Within r2SCAN, Al<sub>3</sub>Ga<sub>2</sub>Mg<sub>2</sub> (space group Cmmm) is found to have a field gradient Vzz (Mg) of 0.41 ×10²¹ V/m², a field gradient's asymmetry (Mg) of 0.25, a quadrupole coupling size (Mg) of 1.97 MHz, a highest NQR line (Mg) of 0.585 MHz, a field gradient Vzz (Ga) of -4.18 ×10²¹ V/m² and a field gradient's asymmetry (Ga) of 0.74.

Mg(H<sub>2</sub>PO<sub>4</sub>)<sub>2</sub>·2H<sub>2</sub>O (space group P2<sub>1</sub>/c) was studied in r2SCAN+rVV10, where its field gradient Vzz (Mg) equals 0.26 ×10²¹ V/m², its field gradient's asymmetry (Mg) equals 0.36, its quadrupole coupling size (Mg) equals 1.25 MHz, its highest NQR line (Mg) equals 0.365 MHz, its field gradient Vzz (P) equals 3.53 ×10²¹ V/m² and its field gradient's asymmetry (P) equals 0.97.